{"compound": "V3Ir2", "space_group": "Fmmm", "method": "DFT (r2SCAN)", "volume of the conventional unit cell (20 atoms) [Å³]": 273.4}